{"formula": "BaSe", "sg": "P63/mmc", "xc": "HSE06", "cell volume (4 atoms) [Å³]": 144.1}
{"formula": "Sn2AsTeSe3", "sg": "C2, monoclinic", "xc": "r2SCAN", "cell volume (28 atoms) [Å³]": 806.1, "volume per atom [Å³]": 28.79}